- ordered ZnIn1.5Ga0.5O4 (space group R-3m): RPA@r²SCAN formation energy -1.86 eV/atom
- Ba2LiCuAs2 (space group C2/m), (1,1) superlattice: DFT-LDA (remark: doubtful: it includes the strain energy of another functional's geometry) formation energy -0.76 eV/atom